Calculated properties

ilmenite NaBiO3 (R-3), on the r2SCAN structure
functional: G0W0 and the Bethe-Salpeter equation, for the lowest exciton, which may be dark or indirect
remark: estimated for the indirect exciton, with the direct one at 2.74 eV
calculated optical gap: 2.58 eV
observed: band gap 2.53 eV